Computed values

CuAuTe [C2/m] by r2SCAN+rVV10 => interband ε2 averaged over 800–2500 nm 17